We ran r²SCAN on Tb2ZrS5 (space group Pnma) and found that its formation energy from the elements is -2.20 eV atom⁻¹.
We ran r²SCAN on RbCu4Se3 (space group P4/mmm) and found that its formation energy from the elements is -0.45 eV atom⁻¹.
We ran r²SCAN on K2Au2SnS4 (space group P-1) and found that its formation energy from the elements is -0.81 eV atom⁻¹.
When LaSbO4 (space group P21/c) is calculated with r²SCAN, the formation energy from the elements is -2.58 eV atom⁻¹.
When BaMgPt2O6 (space group Amm2) is calculated with r²SCAN, the formation energy from the elements is -1.48 eV atom⁻¹.
When BaHgS2 (space group Pmc21) is calculated with r2SCAN+rVV10, the formation energy from the elements is -1.40 eV atom⁻¹.
We ran r2SCAN+D3(BJ) on Cd3S2Te (space group Fdd2) (remark: doubtful: it includes the strain energy of another functional's geometry) and found that its formation energy from the elements is -0.72 eV atom⁻¹.
We ran r²SCAN on Ti2AlSn (space group I-4m2) and found that its formation energy from the elements is -0.37 eV atom⁻¹.
We ran r²SCAN on Ba8Ag2P (space group C2/m) and found that its formation energy from the elements is -0.35 eV atom⁻¹.
We ran PBE on Tl2CdSnSe4 (space group I-42m) and found that its formation energy from the elements is -0.46 eV atom⁻¹.
When tetragonal WSi2 is calculated with PBEsol, the formation energy from the elements is -0.45 eV atom⁻¹. In the lab, WSi2 (I4/mmm) shows a formation enthalpy of -92 kJ/mol (MoSi2-type, C11b, 298 K).
We ran r2SCANh on Mg11Zn24SnO36 (space group Fmm2) and found that its formation energy from the elements is -1.99 eV atom⁻¹.
When vacancy-ordered double perovskite Cs2TiCl6 is calculated with r2SCAN+rVV10, the formation energy from the elements is -2.24 eV atom⁻¹. Measurements on it find a formation enthalpy of -1797 kJ/mol.
When La2Rh3ZnSb4 (space group P-4m2) is calculated with r²SCAN, the formation energy from the elements is -0.86 eV atom⁻¹.
We ran PBEsol on La5Si2O12 (space group C2/m) and found that its formation energy from the elements is -3.15 eV atom⁻¹.
When MgTaRu2 (space group Fm-3m) is calculated with MACE-MPA-0 (machine-learned potential), the formation energy from the elements is -0.37 eV atom⁻¹.